First-principles data

When Ag5MnCl8 (I-4) is calculated with HSE06, the sizes of the largest moments within atomic spheres (Mn) is 4.46 μB and the sizes of the largest moments within atomic spheres (Ag) is 0.11 μB.
When hexagonal phosphorus pentoxide is calculated with r2SCAN+rVV10, the electron mass (in the ab plane) is 0.69 m_e and the electron mass (along c) is 0.66 m_e.